Compound & Symmetry & Case & Method & Remark & Result \\
\hline
ScZrZn2Ga2 & P-3m1, no. 164 & - & DFT (r2SCAN) & - & C11 225 GPa; C12 56.4 GPa; C13 60.7 GPa; C33 153 GPa; C44 90.5 GPa; C14 -0.1 GPa \\
Sc3Au2Hg3 & P-62m, no. 189 & - & DFT (r2SCAN) & - & ε″ (interband, 0.5 eV) 48; ε″ (interband, 0.75 eV) 35; ε″ (interband, 1 eV) 34; ε″ (interband, 1.25 eV) 25; ε″ (interband, 1.5 eV) 21; ε″ (interband, 2 eV) 15 \\
Ag3Br4 & I41/amd & - & hybrid DFT (HSE06) & - & theoretical electronic band gap 0.00 eV \\
MgTaO3 & Pnma, no. 62 & - & DFT (r2SCAN) & - & ΔHf -2.97 eV per atom \\
Ti2MoNi & P4/mmm, no. 123 & - & DFT (r2SCAN) & - & cell length a 3.112 Å; c lattice constant 6.020 Å; theoretical density 7.132 g cm⁻³; average nearest-neighbor distance 2.662 Å \\
Li3MnSbO6 & C2, no. 5 & - & r2SCAN+U & - & average volume of lithium atoms by Bader partitioning 3.1 Å³; average volume of manganese atoms by Bader partitioning 6.6 Å³; average volume of antimony atoms by Bader partitioning 8.9 Å³; average volume of oxygen atoms by Bader partitioning 14.2 Å³ \\
Rb2LiCrCl6 & P-3m1, no. 164 & - & r2SCAN+U+rVV10 & - & average net Bader charge per Rb atom 0.88 e; average net Bader charge per Li atom 0.90 e; average net Bader charge per Cr atom 1.65 e; average net Bader charge per Cl atom -0.72 e \\
AgBO2 & I-42d & (110) surface, 4.9 Å film & DFT-LDA & - & surface ionisation energy 5.75 eV \\
cubic BAs & F-43m & - & DFT (r2SCAN) & signs depend on the cell's orientation & electronic contribution to the Pockels coefficient r41 0.59 pm/V \\
BaSrAu2As2 & Pnnm & - & r2SCAN+rVV10 & - & theoretical density 8.27 g cm⁻³; signed distance to the hull of all other phases (positive above) 11 meV per atom; cohesive energy per atom 4.04 eV per atom; electronic DOS g(EF) 0.03 per eV per atom \\
AlTaO4 & Pbcn & - & DFT (r2SCAN) & - & total magnetic moment per atom 0.00 Bohr magnetons per atom \\
RbSc(SeO4)2 & P-3 & - & DFT (r2SCAN) & - & rubidium 4p occupation number per atom 6.0; centre of gravity of the occupied Rb 4p states with respect to the top of the valence band -7.65 eV; scandium 3d occupation number per atom 1.1; centre of gravity of the occupied Sc 3d states with respect to the top of the valence band -3.00 eV; selenium 4p occupation number per atom 1.4; centre of gravity of the occupied Se 4p states with respect to the top of the valence band -5.11 eV \\
Cd2UO5 & C2/c & holes & r2SCAN+SOC & - & peak relaxation-time-normalized power factor at 300 K 8.7 ×10¹⁰ W/(m K² s); peak relaxation-time-normalized power factor at 600 K 10 ×10¹⁰ W/(m K² s); peak relaxation-time-normalized power factor at 900 K 11 ×10¹⁰ W/(m K² s) \\
LaPd5Sn & P4/mmm, no. 123 & - & DFT (r2SCAN) & - & lanthanum 5d occupation number per atom 2.2; occupied La 5d band centre relative to EF -3.08 eV; lanthanum 4f occupation number per atom 0.2; occupied La 4f band centre relative to EF -2.71 eV; palladium 4d occupation number per atom 9.3; occupied Pd 4d band centre relative to EF -3.04 eV \\
Co4Pd & R-3m, no. 166 & (01-12)-oriented surface & r2SCAN+rVV10 & - & E_vac − EF 4.83 eV \\
ScRh2Bi & Fm-3m & - & DFT (r2SCAN) & - & ε″ (interband, 3 eV) 9.6; ε″ (interband, 5 eV) 11 \\